Simulation summary

Compound; Space group; Theory; Result
Ru₅TaSi₄; No. 123; MACE-MPA-0 (machine-learned potential); "cell volume V 133.3 Å³; number of atoms in the cell 10; volume per atom 13.33 Å³"
CaLi₂I₄; No. 12; DFT (r2SCAN); volume of the conventional unit cell (Z = 2) 517.4 Å³
CdZnPd₄Ca₄; No. 12; PET-OMat-S (machine-learned potential); unit cell volume (20 atoms) 452.4 Å³
InMgLiTeO₆; No. 146; DFT (r2SCAN); "volume of the conventional unit cell (hexagonal axes) 327.6 Å³; number of formula units Z 3"
PdSrNa₃; No. 63; r2SCAN+rVV10; "volume of the conventional unit cell (20 atoms) 667.8 Å³; volume per atom 33.39 Å³"
Zn₂Cd₂RbAs₃; No. 115; AM05; "unit-cell volume (8 atoms) 195.5 Å³; volume per atom 24.44 Å³"
NaCl-type InTe; -; DFT-PBE; "volume of the unit cell 248.3 Å³; number of atoms in the cell 8; volume per atom 31.04 Å³"
GaN; -; DFT-PBE; "unit cell volume 47.15 Å³; number of formula units Z 2; volume per atom 11.79 Å³"
W5As4; I4/m; PET-OMAD-S (machine-learned potential); "volume of the unit cell (18 atoms) 299.9 Å³; volume per atom 16.66 Å³"
Zn₃IrSc₄; No. 123; BEEF-vdW; "unit cell volume 146.5 Å³; number of formula units Z 1"
C₂₈H₄₆Pb; No. 2; r2SCAN+rVV10; conventional cell volume (Z = 1) 629.2 Å³
Ru₃Co₂Sc₆; No. 71; DFT (r2SCAN); "cell volume (Z = 2) 376.7 Å³; volume per atom 17.12 Å³"
YNi2Zn3; P6/mmm; r2SCAN+rVV10; "cell volume 89.16 Å³; number of atoms in the cell 6; volume per atom 14.86 Å³"
Nb₃AlO₆; No. 182; DFT (r2SCAN); "unit cell volume 219.2 Å³; number of atoms in the cell 20"
BiCuSr; No. 109; DFT-PBEsol; cell volume (12 atoms) 325.5 Å³
Ga₆Rh₅Mn; No. 71; DFT (r2SCAN); "unit cell volume 318.3 Å³; number of atoms in the cell 24"
Cs2BiF5; P4/mmm; r2SCAN+rVV10; "unit cell volume (8 atoms) 202.2 Å³; volume per atom 25.28 Å³"
BeLi₆O₄; No. 50; DFT (r2SCAN); unit cell volume (Z = 2) 172.9 Å³
ordered Zr₀.₅Ti₀.₅S₂; No. 59; DFT (r2SCAN); unit cell volume (12 atoms) 281.6 Å³
LuLa₃Te₂SeS; No. 6; PET-OMAD-S (machine-learned potential); "conventional cell volume 222.3 Å³; number of formula units Z 1"
Be₁₂V; No. 139; DFT (r2SCAN); "unit cell volume (Z = 2) 215.3 Å³; volume per atom 8.280 Å³"
GaTeI; No. 156; r2SCAN+rVV10; volume of the conventional unit cell (3 atoms) 104.2 Å³
Zn₂Hg₄MgTe₇; No. 44; SevenNet-l3i5+D3(BJ) (machine-learned potential); "conventional cell volume 917.9 Å³; number of atoms in the cell 28; volume per atom 32.78 Å³"
CdCu₂SiTe₄; No. 82; DFT (r2SCAN); volume of the unit cell (16 atoms) 448.8 Å³